## BaZnGe$_3$ (space group I4mm)
DFT (r2SCAN) results
second-order elastic constant C$_{11}$: 87.5 GPa
second-order elastic constant C$_{12}$: 64.0 GPa
second-order elastic constant C$_{13}$: 28.4 GPa
second-order elastic constant C$_{33}$: 105 GPa
second-order elastic constant C$_{44}$: 39.6 GPa
second-order elastic constant C$_{66}$: 24.6 GPa

## HgZn$_3$S$_4$ (space group Pmn2$_1$)
DFT (r2SCAN) results
S a-axis RMS displacement at 298 K: 0.098 Å
√⟨u_b²⟩ of S at 298 K: 0.099 Å
root mean square atomic displacement (S, ∥ c, 298 K): 0.097 Å

## La$_5$YGe$_4$ (space group P2$_1$/m)
DFT (r2SCAN) results
D$_{calc}$: 5.91 g cm⁻³
formation energy ΔE$_{cp}$ relative to the most competing phases: 63 meV atom⁻¹
E$_{coh}$: 4.79 eV/atom
DOS(E$_F$): 0.44 per eV per atom

## BeAl$_2$O$_4$ (beryllium aluminum oxide) (space group Pnma), at the r2SCAN geometry
CAM-B3LYP results
calculated minimum direct energy gap: 11.81 eV
experiment: band gap = 9.0 eV (chrysoberyl, single crystal)

## Ca$_2$In$_7$Sn$_2$ (space group C2/m)
DFT (r2SCAN) results
elastic shear modulus: 11.1 GPa
Young's modulus: 30.6 GPa
negative ratio of transverse to axial strain: 0.38
D$_{calc}$: 6.17 g cm⁻³
bulk modulus: 41.3 GPa
universal anisotropy: 0.70

## Mg$_2$ZnF$_6$ (space group Pnnm), evaluated at temperature T = 600 K
DFT (r2SCAN) results
phonon frequency below which 50% of the heat is carried: 70 cm^-1
phonon frequency below which 90% of the heat is carried: 236 cm^-1

## AgMg$_2$InSe$_4$ (space group I$\bar{4}$2m)
r²SCAN+rVV10 results
D$_{calc}$: 4.55 g cm⁻³
formation energy ΔE$_{cp}$ relative to the most competing phases: 17 meV atom⁻¹
E$_{coh}$: 3.50 eV/atom

## CeSi3N5 (space group P212121)
DFT (r2SCAN) results
splitting between the top valence band and the next same-spin band: 0.00 eV
energy separation between the spin-up and spin-down valence-band maxima: 1.77 eV

## InP$_{0.111}$As$_{0.889}$ (space group F$\bar{4}$3m), random solid solution
r²SCAN+rVV10 results
V/N: 27.8 A^3/atom

## Bi$_6$MgNb$_3$O$_{18}$ (space group P1)
DFT (r2SCAN) results
electron effective mass at 20° from the a axis: 2.2 m₀
electron effective mass m$_e$* (20° off the b-axis): 13 m₀

## K₃La₂DyTe₆ (space group #12)
hybrid DFT (HSE06) results
remark: 4f levels left out
calculated VBM–CBM gap: 2.11 eV

## Cr$_2$FeGaN (space group P4/mmm), biaxial ε$_∥$ = +1.2%, (001) plane
PBEsol+DMFT results
largest paramagnetic-state d-shell local moment at long times: 1.108 Bohr magnetons
largest instantaneous d-shell magnetic moment: 2.196 Bohr magnetons

## Ni$_3$TlPbS$_2$ (space group R$\bar{3}$m)
DFT (r2SCAN) results
bulk elastic modulus: 68 GPa

## Fe$_7$Al$_4$Ge$_6$ (space group Im$\bar{3}$m)
DFT (r2SCAN) results
elastic shear modulus: 75 GPa
Young's modulus: 190 GPa

## Sb$_2$AsSe (space group Cm)
r²SCAN+rVV10 results
Sb 5s partial density of states at the Fermi level per eV per Sb atom: 0.027
Sb 5p partial density of states at the Fermi level per eV per Sb atom: 0.38
As 4s partial density of states at the Fermi level per eV per As atom: 0.027
As 4p partial density of states at the Fermi level per eV per As atom: 0.13
Se 4p partial density of states at the Fermi level per eV per Se atom: 0.20

## MgRuAs (space group P-62m)
DFT (r2SCAN) results
magnitude of C$_Q$(Ru): 81.5 MHz
highest ν$_{NQR}$(Ru): 23.3 MHz

## TlCa$_4$Ti$_2$Ta$_3$O$_{16}$ (space group P2$_1$/c)
DFT (r2SCAN) results
formation energy from the elements: -3.19 eV/atom

## Li$_2$S·5H$_2$O (space group Cmcm)
r²SCAN+rVV10 results
electric field gradient V$_{zz}$ at S: -1.14 ×10²¹ V/m²
S-site field-gradient asymmetry parameter: 0.26
magnitude of C$_Q$(S): 1.91 MHz
highest ν$_{NQR}$(S): 0.965 MHz

## Hf$_3$Pd$_2$ZnAl$_3$ (space group P$\bar{6}$2m)
DFT (r2SCAN) results
per-atom electron population of the occupied Hf(5d) states: 3.0
mean energy of the filled hafnium 5d states measured from the Fermi level: -2.75 eV
per-atom electron population of the occupied Pd(4d) states: 9.1
mean energy of the filled palladium 4d states measured from the Fermi level: -4.43 eV
per-atom electron population of the occupied Zn(3d) states: 9.9
mean energy of the filled zinc 3d states measured from the Fermi level: -8.36 eV

## Ga$_4$AlP$_5$ (space group I$\bar{4}$m2)
GFN1-xTB (tight binding) results
V/N: 22.3 A^3/atom

## K$_4$UO$_2$(PO$_4$)$_2$ (space group P4$_2$/nmc)
DFT (r2SCAN) results
lattice vibrational free energy at 50 K: 69 meV atom⁻¹
lattice vibrational free energy at 100 K: 66 meV atom⁻¹
lattice vibrational free energy at 200 K: 51 meV atom⁻¹
lattice vibrational free energy at 298 K: 29 meV atom⁻¹
lattice vibrational free energy at 600 K: -74 meV atom⁻¹
lattice vibrational free energy at 1000 K: -265 meV atom⁻¹

## Cs$_4$Pr$_6$C$_2$I$_{13}$ (space group I4$_1$/amd)
r²SCAN+rVV10 results
net magnetisation without the 4f contribution: 0.98 μB per formula unit
magnetization μ₀M without 4f moments: 0.011 T
P(E$_F$) in % without 4f magnetic moments: -11

## Sb2Te2Se (space group R3m)
r²SCAN+rVV10 results
Pugh's ratio B/G: 1.62
longitudinal acoustic velocity: 3.12 km/s
transverse acoustic velocity: 1.82 km/s
average speed of sound: 2.01 km/s
Debye temperature θ$_D$: 191 K
lower limit of lattice thermal conductivity: 0.38 W/(m·K)

## BaGaAl (space group P$\bar{6}$m2)
DFT (r2SCAN) results
magnetic polarization J: 0.009 T
spin polarization at the Fermi level: 52 %

## Y$_8$NTe$_4$S$_3$ (space group R$\bar{3}$m)
DFT (r2SCAN) results
formation energy from the elements: -1.82 eV/atom

## K$_2$BeS$_2$ (space group Ibam)
hybrid DFT (HSE06) results
calculated minimum direct energy gap: 4.66 eV

## InAlO$_3$, film with its surfaces parallel to the (100) planes, thickness ≈ 10 Å, indices referred to the ordered cell
HISS results
calculated VBM–CBM gap: 4.24 eV

## Sr$_2$Sc$_2$O$_5$ (space group C2/m), at a pressure of 10 GPa
DFT (r2SCAN) results
V/N: 13.1 A^3/atom

## La$_2$Ru$_3$Si (space group R$\bar{3}$m)
DFT (r2SCAN) results
ρλ figure of merit along the worst transport axis: 17.5 ×10⁻¹⁶ Ω m²

## Ga$_2$SiO$_5$ (space group P$\bar{1}$)
r²SCAN+rVV10 results
net spin moment: 0.00 μ_B/atom

## AuZnSn₂ (space group #160)
DFT (r2SCAN) results
N(E$_F$) including spin-orbit coupling: 0.40 per eV per atom

## Ba$_4$PtTi$_2$O$_{10}$ (space group Cmce), Ti vacancy defect (VTi)
r²SCAN with HSE06 band edges results
N$_{unpaired}$ (q = +2): 0.00
N$_{unpaired}$ (q = +1): 1
N$_{unpaired}$ (q = 0): 2
N$_{unpaired}$ (q = -1): 1
N$_{unpaired}$ (q = -2): 2
N$_{unpaired}$ (q = -3): 1